DFT results

1. CaV2O6 (space group C2/m), (010) surface plane, terminated by CaV2O6 over CaV2O6, from the bulk band edges: HSE surface ionisation energy 8.4 eV
2. K3Ge(OH)S3·H2O (space group P-1), S on Ge's site: r²SCAN with HSE06 band edges (remark: further charges may be stable) PL band width W(300 K) for electron capture by the +2 state 0.70 eV
3. Y2Pd3ZnSi4 (space group P-4m2): GGA-PBEsol V/N 17 Å³/atom
4. SrGaTaO5 (space group C2/c), Mg-for-Ga substitution: r²SCAN with HSE06 band edges number of unpaired electrons per defect of charge +2 1, number of unpaired electrons per defect of charge +1 0.00, number of unpaired electrons per defect of charge 0 1, number of unpaired electrons per defect of charge -1 0.00